Within the study of a defect in DD-RSH-CAM (with r2SCAN+rVV10's lattice and size correction), a H_i center in CaO3Sn2 (Pnma) is found to have an EA − E_VBM of the defect (DD-RSH-CAM) of 2.41 eV, a DD-RSH-CAM depth of the defect's deepest level from the nearer band edge of 0.43 eV, an interstitial H donor level below the CBM (DD-RSH-CAM) of 0.43 eV and a formation energy of interstitial H⁺ with the Fermi level at the valence band maximum (DD-RSH-CAM, H2 gas reference) of -1.03 eV.